First-principles data

When Al1 Ge1 Nd1 (space group I4₁md, No. 109) is calculated with r²SCAN, the free path beyond which half of the heat is carried at 300 K by the Boltzmann equation in r2SCAN is 54.0 nm and the share of the heat-carrying phonons' scattering that is by four-phonon collisions at 300 K by the Boltzmann equation in r2SCAN is 9.0 %.